Simulation summary

* Mg2RbCl5 (space group No. 63): r2SCAN+rVV10 cell volume per atom 24.0 Å3/atom
* MoLaO4 (space group No. 88): r2SCAN with spin–orbit coupling spin magnetisation 0.14 T
* Ir2MgS4 (space group No. 227), H interstitial: r2SCAN, against HSE06's band edges EC − ED 1.22 eV, acceptor level above the VBM 1.05 eV, depth of the defect's deepest level from the nearer band edge 1.05 eV
* SnBeCu2Te4 (space group No. 82): r2SCAN+rVV10 net magnetic moment μ 0.00 μB/atom
* AlScAg2O4 (space group No. 10), 3/3 superlattice: HSE06 hybrid DFT orientationally averaged effective hole mass (harmonic average) 1.376 m0
* amorphous SiS (atomic ratio Si:S = 33:67): r2SCAN meta-GGA (remark: a learned potential made the glass) ε(0) 4.635
* In7Ga2Bi2 (space group C2/m): r2SCAN meta-GGA (remark: elastically unstable) ρ 7.78 g/cc
* Pb4SiO4Br4 (space group P21/c): HSE06 hybrid DFT calculated bandgap energy 4.04 eV
* HfCu4Ag (space group F-43m): r2SCAN meta-GGA ε″ (interband, 0.5 eV) 34, ε″ (interband, 0.75 eV) 50, ε″ (interband, 1 eV) 40, ε″ (interband, 1.25 eV) 28, ε″ (interband, 1.5 eV) 31, ε″ (interband, 2 eV) 19
* Sn2LiAs2 (space group No. 166): SCAN cell volume per atom 23.6 Å3/atom
* Y8GeAs3Se4 (space group No. 166): r2SCAN meta-GGA n(Y 4d) per atom summed over filled states 2.0, n(Ge 4s) per atom summed over filled states 1.3, centroid of the occupied Ge 4s PDOS (EF = 0) -8.61 eV, n(Ge 4p) per atom summed over filled states 3.3, centroid of the occupied Ge 4p PDOS (EF = 0) -2.07 eV, n(As 4s) per atom summed over filled states 1.5
* In2O3 (space group Pbcn), +3% biaxial strain in the (001) plane: r2SCAN meta-GGA static dielectric constant κ 15.4
* SrLaPd2 (space group Amm2): r2SCAN meta-GGA g(EF) 0.61 per eV per atom
* Ba2KF6 (space group No. 71): r2SCAN meta-GGA calculated bandgap energy 0.00 eV
* Pb3SrS4 (space group No. 166): r2SCAN meta-GGA formation enthalpy -1.11 eV per atom
* B2AsSb (space group No. 160), +1.5% uniaxial deformation along [1-100]: r2SCAN meta-GGA (remark: without LO-TO splitting) top zone-centre optical mode 672 cm⁻¹